Formula & Space group & System & Theory & Remark & ΔE_f [eV per atom] \\
\hline
Mg5Ge4Te9 & P-3m1 & - & HSEsol & - & -0.54 \\
Sr2Pd12Ge7 & P-6 & - & r2SCAN meta-GGA & - & -0.63 \\
Pb5Zr2Ti3O15 & Amm2 & - & HSE06 hybrid DFT & - & -2.42 \\
NH4Li2Be2F7 & Pnma & - & r2SCAN meta-GGA & - & -2.48 \\
AgFr2F6 & I4/mmm & - & r2SCAN meta-GGA & - & -1.99 \\
VCrTlCl6 & P-31c & - & r²SCAN+U+rVV10 & - & -1.42 \\
C16H18ClNO2S & P-1 & - & r²SCAN+rVV10 & - & -0.12 \\
TaNi & P4/nmm & - & optB86b-vdW & doubtful: it includes the strain energy of another functional's geometry & -0.26 \\
RuMn3Sr8O16 & I4/mmm & - & r²SCAN+U & - & -2.67 \\
Y3CeLi4Se8 & R-3m & - & r2SCAN meta-GGA & - & -1.95 \\
Ni8Sn & I4/mmm & - & DFT-LDA & doubtful: it includes the strain energy of another functional's geometry & -0.01 \\
C6H7BrO3 & P2_12_12_1 & - & r²SCAN+rVV10 & - & -0.29 \\
Zn4YCa2Si4 & Immm & - & r2SCAN meta-GGA & - & -0.50 \\
Al2NbTi9 & P4/mmm & - & r2SCAN meta-GGA & - & -0.14 \\
AlAu6Sr12 & Im-3 & - & r2SCAN meta-GGA & - & -0.52 \\
BeZnSe2 & I-42d & - & DFT-LDA & - & -0.74 \\
ordered Ta0.5Nb0.5B2 & P6/mmm & 1:1 superlattice & PET-OMAD-S (machine-learned potential) & - & -0.76 \\
ordered ScSe0.5S0.5 & P6_3/mmc & - & HSE06 hybrid DFT & doubtful: it includes the strain energy of another functional's geometry & -1.96 \\
PtY4AsSe2 & P2/m & - & r2SCAN meta-GGA & - & -1.79 \\
NbTaAgLiO6 & R3 & - & GGA-PBEsol & - & -2.30 \\
SnFe3Ge & R-3m & - & r2SCAN meta-GGA & - & 0.01 \\
zinc indium selenide & I-4 & - & r²SCAN+rVV10 & - & -0.74 \\
Na2InPuF8 & Pmmm & - & r2SCAN meta-GGA & - & -3.31 \\
ZrPd2Zn & P63/mmc & - & PET-OMAD-S (machine-learned potential) & - & -0.67 \\